Simulation summary

* NaHoS2 (0001)/BeO (10-10) interface: r2SCAN+rVV10 with HSE06 band edges (remark: 4f levels left out) Ev(NaHoS2) - Ev(BeO) 4.26 eV, Ec(NaHoS2) - Ec(BeO) -2.23 eV
* beta-Sb2O3, hole carriers: HSE06+SOC 300 K Seebeck coefficient when doped to 1e+18 carriers per cubic centimeter 498 uV/K, 300 K Seebeck coefficient when doped to 1e+19 carriers per cubic centimeter 302 uV/K, 300 K Seebeck coefficient when doped to 1e+20 carriers per cubic centimeter 130 uV/K, 300 K Seebeck coefficient when doped to 1e+21 carriers per cubic centimeter 52 uV/K
* Au2La5Ge2 in Cmce: r²SCAN La-5d N(EF) per eV per La atom 0.93, La-4f N(EF) per eV per La atom 0.099, Au-5d N(EF) per eV per Au atom 0.058, Ge-4s N(EF) per eV per Ge atom 0.017, Ge-4p N(EF) per eV per Ge atom 0.32
* ZrSiO4 in I41/amd, F on O's site next to P on Si's site: PBE0 (remark: the host may rearrange around F_O(-1)) E_bind for (F_O-P_Si)[0] from F_O[-] + P_Si[+] (> 0 is attractive) 1.96 eV